- hexagonal SnCoMg14 (P-6m2): r²SCAN magnetic moment 0.00 μB per formula unit
- tetragonal Al2CoIr2FeMn2 (P-4m2): GGA-PBEsol (remark: another spin order may be lower) magnetic moment 7.01 μB/formula unit
- zinc blende beryllium selenide (F-43m): r²SCAN net magnetic moment per formula unit 0.00 μB
- monoclinic V2As4O15 (P21): r²SCAN net magnetic moment per formula unit 0.00 μB
- SrMo2N3 (Cmmm): r²SCAN+rVV10 (remark: the magnetic order is undecided) magnetic moment 0.00 μB/formula unit
- hexagonal Sn3Zr5Ge (P63/mcm): GGA-PBE total magnetic moment per formula unit 0.00 μB
- monoclinic samarium niobate (C2/c): r²SCAN (remark: 4f moments left out) magnetic moment per formula unit 0.00 μB
- orthorhombic TlMoO4 (Cmmm): LAK (remark: another spin order may be lower) net moment per formula unit 1.00 μB
- hexagonal Be3V2B (P63/mmc): r²SCAN magnetic moment per formula unit 0.00 μB
- monoclinic In8Ag2As7Te3 (Cm): r²SCAN net magnetic moment per formula unit 0.00 μB
- tetragonal Cu2SrRaO4 (P4/mmm): r²SCAN total magnetic moment per formula unit 0.00 μB
- VNiP2S6 (C2): r²SCAN+rVV10 (remark: another spin order may be lower) magnetic moment 1.0 μB/formula unit
- trigonal Cr2CH2 (P-3m1): r²SCAN+rVV10 total spin moment 0.35 μB/formula unit
- LaY(BO3)2 (R-3): r²SCAN total magnetic moment 0.00 μB per formula unit
- orthorhombic lead bromide (Cmce): GGA-PBE net magnetic moment 0.00 μB per formula unit
- cubic CuTcSc2 (Fm-3m): r²SCAN total spin moment 0.00 μB per formula unit